DFT results

At the MACE-MPA-0+D3(BJ) (machine-learned potential) level, tetragonal zirconium silicate (P4/nbm, #125) shows a unit cell volume (Z = 2) of 119.8 Å³ and a volume per atom of 9.980 Å³.

According to MS1, rhombohedral Ta3V3Si2 (R32, #155) has a unit cell volume (hexagonal axes, 24 atoms) of 352.8 Å³.